Crystal; Method; Remark; Refractive index n at λ = 1550 nm
Ge35Se45Te20 glass; r²SCAN with HSE06's shift; a learned potential made the glass; 3.090
As17Se53Te30 glass; r²SCAN with HSE06's shift; a learned potential made the glass; 3.522
As27Ge18Sb5Te50 glass; r²SCAN with HSE06's shift; a learned potential made the glass; 4.380
Ge8Se92 glass; r²SCAN with HSE06's shift; a learned potential made the glass; 2.578
Ge33Se28Te39 glass; r²SCAN with HSE06's shift; a learned potential made the glass; 3.508
As38Ge24Te38 glass; r²SCAN with HSE06's shift; a learned potential made the glass; 4.103
amorphous Si47Se53; r²SCAN with HSE06's shift; a learned potential made the glass; 2.454
Ge14Sb18Se68 glass; r²SCAN with HSE06's shift; a learned potential made the glass; 2.817
Ge47In9S30Te14 glass; r²SCAN with HSE06's shift; a learned potential made the glass; 4.124
Ge27Si37Te36 glass; r²SCAN with HSE06's shift; a learned potential made the glass; 4.092
As5Ge30Sn6Te59 glass; r²SCAN with HSE06's shift; a learned potential made the glass; 4.664